First-principles data

Q: What does r2SCAN give for a chemically disordered alloy of Ga0.867Ir0.133As in F-43m?
A: The mean atomic volume is 22.5 Å^3/atom.

Task: estimate the r2SCAN result for TaNi4Al5 in P4/mmm.
Answer: N(EF) with SOC 0.36 per eV per atom and atomisation energy per atom including spin-orbit effects 4.98 eV per atom